r²SCAN run on Ta2SiH (I4/mcm, #140) finished: field gradient Vzz (Ta) = -9.94 ×10²¹ V/m², field gradient's asymmetry (Ta) = 0.99, quadrupole coupling size (Ta) = 762 MHz, highest NQR line (Ta) = 146 MHz, field gradient Vzz (Si) = 3.83 ×10²¹ V/m², field gradient's asymmetry (Si) = 0.00
r²SCAN run on Ca2Rh4GaGe3 (P-4m2, #115) finished: field gradient Vzz (Ca) = 0.71 ×10²¹ V/m², field gradient's asymmetry (Ca) = 0.20, quadrupole coupling size (Ca) = 0.700 MHz, highest NQR line (Ca) = 0.149 MHz, field gradient Vzz (Ga) = -2.30 ×10²¹ V/m², field gradient's asymmetry (Ga) = 0.00